First-principles data

MoNiB (Pnma)
functional: DFT (r2SCAN)
calculated band-gap energy: 0.00 eV